First-principles data

Au2BiK4Sb (Amm2) / r2SCAN+rVV10 / calculated bandgap: 1.20 eV
LuO4Rb2Sc (C2/m) / HSE06 / calculated bandgap: 4.93 eV
Cu2NiPS4 (I-4) / HSE06 / calculated bandgap: 1.42 eV
Mn(AsF6)2 (I-42d) / HSE06 / calculated bandgap: 5.94 eV
c-boron nitride / HSEsol / calculated bandgap: 5.72 eV; vs experiment: band gap 6.4 eV (zincblende, 300 K, indirect)
AlN3ScY (P3m1), +2% uniaxial strain along [0001] / vdW-DF-cx / calculated bandgap: 0.32 eV
CeLi2PaSe4 (P2/m) / HSE06 / calculated bandgap: 0.00 eV
Al2AsB2P3 (P3m1) / r2SCAN / calculated bandgap: 0.33 eV